Simulation summary

According to DFT (PBEsol), MgTi3N4 (#221) (wavelength: 633, thickness: 10) has a polarization-dependent reflectance difference (633 nm) of 0 points, an average 400–700 nm optical absorption per particle volume for a small spherical nanoparticle in water of 11.6 μm² per μm³, an average 700–1350 nm optical absorption per particle volume for a small spherical nanoparticle in water of 19.1 μm² per μm³ and a mean imaginary relative permittivity ε″ due to interband transitions in the 800–2500 nm range of 4.5.